Simulation summary

1. PdIn (Pm-3m): PBEsol electronic DOS in a window of about ±0.2 eV centered on the Fermi energy 0.345 states/eV per atom, Fermi velocity averaged over the Fermi surface 10.05 10⁵ m/s, isotropic shear modulus μ (Hill approximation) 33.46 GPa, E_VRH 92.84 GPa, elastic modulus C11 157.2 GPa, elastic modulus C12 127.3 GPa
2. Zr₄Ti₂N₃ (Cm), in the unit cell of Ti₂Nb₄N₃: r2SCAN mean nearest-neighbour (NN) spacing 2.090 Å, ⟨d⟩ from the Zr site to its 3 NNs 2.187 Å
3. SrLiP₃O₉ (P1̄), (001) surface plane, top layer O, then P, O, O and 2 O, from the bulk band edges: r2SCAN surface ionization energy 9.99 eV
4. FrCsPtH2 (I4mm), 3 + 3 superlattice: r2SCAN (remark: doubtful) hole effective mass (harmonic mean over directions) 2.618 mₑ